EuAl2Ge2 [P-3m1, trigonal], (0001) face, terminated by half a plane of Eu, with Ge beneath; r²SCAN; tensile surface stress averaged over directions 0.5 N/m
Ba5Bi3O [I4/mcm, tetragonal], (100) face, terminated by 2 Ba, with Bi beneath; r²SCAN+rVV10; tensile surface stress averaged over directions 0.4 N/m